First-principles data

## RbNp(PO4)2 in P-3
r²SCAN results
energy above hull (E_hull): 24 meV/atom
cohesive energy: 5.56 eV atom⁻¹
crystallographic density D_x: 4.30 g/cc
formation energy per atom including spin-orbit coupling: -2.674 eV atom⁻¹

## C6H8MnN10O2 in Aea2
r²SCAN+rVV10 results
energy above hull (E_hull): 203 meV/atom
cohesive energy: 4.73 eV atom⁻¹
crystallographic density D_x: 2.01 g/cc